Simulation summary

SrLa₃Zn₄ in No. 123; DFT (r2SCAN); maximum ρλ over the transport axes 20.0 ×10⁻¹⁶ Ω m²; transport spin polarization Pt -1 %
LaPt₂In₇ in No. 139; DFT (r2SCAN); maximum ρλ over the transport axes 27.2 ×10⁻¹⁶ Ω m²
NbCoAl5 in P4/mmm; DFT (r2SCAN); maximum ρλ over the transport axes 21.6 ×10⁻¹⁶ Ω m²
SrNiPt₂Ga₄ in No. 166; DFT (r2SCAN); maximum ρλ over the transport axes 51.9 ×10⁻¹⁶ Ω m²